DFT results

CuRh2O4 in I4_1/amd by r2SCAN → unit cell volume (28 atoms) 304.6 Å³, volume per atom 10.88 Å³
La2RuNiO6 in P4/mmm by MACE-MPA-0 (machine-learned potential) → unit cell volume (10 atoms) 123.4 Å³
Zn2Ge3Cu3O8 in P4mm by rev-vdW-DF2 → unit cell volume (Z = 1) 221.2 Å³
Na2CaSiS4 in Pc by r²SCAN+rVV10 → unit cell volume 350.1 Å³, number of atoms in the cell 16
KCuH3 in Pm-3m by PBEsol → unit cell volume 49.37 Å³, number of formula units Z 1
Ru4IrRhCo8 in Pm by PBEsol → unit cell volume (Z = 1) 166.6 Å³
AuCu in C2/m by r2SCAN → unit cell volume (Z = 2) 58.11 Å³, volume per atom 14.53 Å³
La2Mg3N4 in P21/m by r2SCAN → unit cell volume 1104 Å³, number of atoms in the cell 72